First-principles data

DFT (r2SCAN) run on Au3RhHf2 in P4mm finished: unit cell volume = 106.1 Å³, number of atoms in the cell = 6
DFT (r2SCAN) run on Co2Mn in Fd-3m finished: unit cell volume (24 atoms) = 293.5 Å³
DFT (r2SCAN) run on stannite Cu2CdSnS4 in I-42m finished: unit cell volume (Z = 2) = 339.1 Å³
MACE-MPA-0 (machine-learned potential) run on ZnAl3Ru6Ta2 in I4mm finished: cell volume V = 348.9 Å³, number of formula units Z = 2, volume per atom = 14.54 Å³
DFT-LDA run on In3Ni2 in P-3m1 finished: unit cell volume = 84.17 Å³, number of formula units Z = 1, volume per atom = 16.83 Å³
PET-OMat-S (machine-learned potential) run on GeSi3O8 in Immm finished: unit cell volume = 203.0 Å³, number of formula units Z = 2
hybrid DFT (HSE06) run on sodium aurate in Pmna finished: unit cell volume (8 atoms) = 108.8 Å³
DFT (r2SCAN) run on Cu2Mn3Y in P6/mmm finished: conventional cell volume (6 atoms) = 99.60 Å³
PET-OMAD-S (machine-learned potential) run on WNbGe2Si2 in C2/m finished: cell volume V = 175.5 Å³, number of formula units Z = 2
DFT (PBEsol) run on PtIr5 in Cmmm finished: cell volume = 170.5 Å³, number of atoms in the cell = 12, volume per atom = 14.21 Å³
HISS run on FeGa in P6/mmm (remark: doubtful) finished: cell volume (6 atoms) = 95.76 Å³
DFT (r2SCAN) run on Sr7S2Br10 in Pm finished: volume of the unit cell (Z = 1) = 574.9 Å³
EAM (force field) run on L10 FeNi in P4/mmm finished: unit cell volume (2 atoms) = 20.64 Å³
DFT (r2SCAN) run on AgAl3 in Cmmm finished: unit cell volume (8 atoms) = 130.2 Å³
DFT (PBEsol) run on BCT-zinc oxide finished: unit cell volume = 99.27 Å³, number of formula units Z = 4
r²SCAN+D3(BJ)-ATM+SOC run on NbS2F2 in P-1 finished: unit-cell volume = 167.5 Å³, number of formula units Z = 2, volume per atom = 16.75 Å³
DFT (PBE) run on Al6AgCo3Pt2 in P-3m1 finished: cell volume V (Z = 1) = 161.7 Å³
MACE-MPA-0 (machine-learned potential) run on InTiSeS in R3m finished: volume of the unit cell (hexagonal axes, 12 atoms) = 261.0 Å³, volume per atom = 21.75 Å³
r²SCAN+rVV10 run on Al2ZnGeN4 in I-42m finished: conventional cell volume (16 atoms) = 172.8 Å³
DFT (PBEsol) run on Y4Ba3O9 in R3 finished: unit cell volume (hexagonal axes) = 800.4 Å³, number of formula units Z = 3, volume per atom = 16.68 Å³
DFT (PBEsol) run on ZnCaBa2O4 in Cmmm finished: conventional cell volume (16 atoms) = 274.0 Å³
SevenNet-l3i5 (machine-learned potential) run on ZrHf7C4S2O2 in Pm finished: volume of the unit cell = 220.7 Å³, number of atoms in the cell = 16, volume per atom = 13.79 Å³
DFT (PBE) run on niobium carbide in P63/mmc finished: cell volume V = 45.38 Å³, number of atoms in the cell = 4
r²SCAN+rVV10 run on AuBa2Sb in Fm-3m finished: unit cell volume = 551.0 Å³, number of atoms in the cell = 16